According to r2SCAN, Ta3W2Cr (No. 65) has a shear modulus of 79.6 GPa, an elastic modulus of 212 GPa, a Poisson's coefficient ν of 0.33, a ρ of 16.4 g cm⁻³, a bulk modulus of 206 GPa and an elastic anisotropy (universal index) of 0.21.
At the r2SCAN level, CaCuO(AsO4) (No. 19) shows a shear modulus of 40.1 GPa, an elastic modulus of 99.1 GPa, a Poisson's coefficient ν of 0.24, a ρ of 4.28 g cm⁻³, a bulk modulus of 56.8 GPa and an elastic anisotropy (universal index) of 0.77.